compound & symmetry & theory & remark & result & experiment \\
\hline
NaLiGe4O9 & Pca21 & r²SCAN & - & elastic constant C11 144 GPa; elastic constant C12 63.1 GPa; elastic constant C13 66.1 GPa; elastic constant C22 190 GPa; elastic constant C23 68.4 GPa; elastic constant C33 158 GPa & - \\
pyrargyrite silver thioantimonite & R3c & r2SCAN+rVV10 & - & elastic constant C11 49.7 GPa; elastic constant C12 31.3 GPa; elastic constant C13 32.2 GPa; elastic constant C33 37.8 GPa; elastic constant C44 9.2 GPa; elastic constant C14 -6.0 GPa & C11 = 52.7 GPa (pyrargyrite, single crystal), C12 = 26.3 GPa (pyrargyrite, single crystal), C13 = 28 GPa (pyrargyrite, single crystal), C33 = 35.6 GPa (pyrargyrite, single crystal), C44 = 11.6 GPa (pyrargyrite, single crystal) \\
LuAM (LuAM) & - & r²SCAN & - & elastic constant C44 72.9 GPa; elastic constant C55 76.1 GPa; elastic constant C66 75.8 GPa; elastic constant C15 10.5 GPa; elastic constant C25 -3.4 GPa; elastic constant C35 5.6 GPa & - \\
BaPdZrTe3 & P21/m & r2SCAN+rVV10 & - & elastic constant C11 66.5 GPa; elastic constant C12 28.1 GPa; elastic constant C13 43.2 GPa; elastic constant C22 86.5 GPa; elastic constant C23 37.4 GPa; elastic constant C33 70.2 GPa & - \\
rhombohedral Mn2Co4GaSi & R-3m & r²SCAN & - & elastic constant C11 406 GPa; elastic constant C12 139 GPa; elastic constant C13 108 GPa; elastic constant C33 437 GPa; elastic constant C44 104 GPa; elastic constant C14 -43.6 GPa & - \\
monoclinic C6H4HgN4S2 & C2/c & r2SCAN+rVV10 & - & elastic constant C46 -0.5 GPa & - \\
triclinic C8H10ClN3O & P-1 & r2SCAN+rVV10 & - & elastic constant C11 29.4 GPa; elastic constant C12 14.4 GPa; elastic constant C13 13.0 GPa; elastic constant C22 17.3 GPa; elastic constant C23 10.4 GPa; elastic constant C33 19.4 GPa & - \\
orthorhombic Y2Al3Si & Pmm2 & r²SCAN & - & elastic constant C11 65.2 GPa; elastic constant C12 52.2 GPa; elastic constant C13 57.3 GPa; elastic constant C22 184 GPa; elastic constant C23 54.6 GPa; elastic constant C33 183 GPa & - \\
orthorhombic Hf4Zr3In & Immm & r²SCAN & - & elastic constant C11 134 GPa; elastic constant C12 92.5 GPa; elastic constant C13 85.1 GPa; elastic constant C22 138 GPa; elastic constant C23 80.5 GPa; elastic constant C33 136 GPa & - \\
Nb2V2W3 & C2/m & r²SCAN & - & elastic constant C46 7.0 GPa & - \\
RhAuZn2 & P4/mmm & r²SCAN & elastically unstable & elastic constant C11 174 GPa; elastic constant C12 180 GPa; elastic constant C13 127 GPa; elastic constant C33 252 GPa; elastic constant C44 69.8 GPa; elastic constant C66 87.8 GPa & - \\
tetragonal Ba2Ag4InSn3 & P-4m2 & r²SCAN & - & elastic constant C11 88.0 GPa; elastic constant C12 23.0 GPa; elastic constant C13 44.8 GPa; elastic constant C33 78.0 GPa; elastic constant C44 21.5 GPa; elastic constant C66 18.5 GPa & - \\